Simulation summary

ScTi2GeN2 [R-3m] was studied in r2SCAN meta-GGA, where its unit cell volume (hexagonal axes, 36 atoms) equals 442.4 Å³.

Ba2SrFeO6 [Fm-3m] was studied in r2SCAN+U, where its volume of the conventional unit cell (Z = 4) equals 597.6 Å³.

wurtzite BeSe [P63mc] was studied in CHGNet 0.3.0 (machine-learned potential), where its volume of the conventional unit cell (Z = 2) equals 69.29 Å³.

Within DFT (PBEsol), Sr4Al4Si4H3 [P3m1] is found to have a unit cell volume of 291.9 Å³ and a number of formula units Z of 1.

Within PET-MAD-S 1.6 (machine-learned potential), In2AlSb3 [P3m1] is found to have a volume of the unit cell (12 atoms) of 396.8 Å³.

Within MACE-MPA-0 (machine-learned potential), palladium sulfide [P6_3/mmc] is found to have a unit cell volume (4 atoms) of 66.77 Å³.

Within DFT (PBEsol), La5YNi4Au4 [P-1] is found to have a unit cell volume (Z = 1) of 315.6 Å³.

V4SnGeN2 [P-6m2] was studied in r2SCAN meta-GGA, where its cell volume (8 atoms) equals 102.5 Å³ and its volume per atom equals 12.81 Å³.